trigonal Au₃Ag₂Cu₂Al₂ (No. 156); DFT (PBEsol); conventional cell volume (9 atoms): 136.7 Å³; volume per atom: 15.19 Å³
monoclinic CuPd₂Cl₆ (No. 12); r2SCAN+rVV10; conventional cell volume: 412.6 Å³; number of atoms in the cell: 18; volume per atom: 22.92 Å³
monoclinic TiNb₂Ni₄Pt₃ (No. 8); DFT (PBE); conventional cell volume: 283.2 Å³; number of atoms in the cell: 20
cubic Sr₃NAs (No. 221); WC; conventional cell volume: 129.0 Å³; number of formula units Z: 1
BiSb3Se6 (Cm); PBE+D3(BJ); conventional cell volume (Z = 2): 535.2 Å³; volume per atom: 26.76 Å³
rhombohedral In (No. 166); DFT (PBE); conventional cell volume (hexagonal axes): 82.23 Å³; number of atoms in the cell: 3; volume per atom: 27.41 Å³
Mg4ZnSTe2Se2 (P1); r2SCAN+rVV10; conventional cell volume: 270.6 Å³; number of atoms in the cell: 10; volume per atom: 27.06 Å³
SnGeC (P-3); r2SCAN meta-GGA; conventional cell volume (72 atoms): 1605 Å³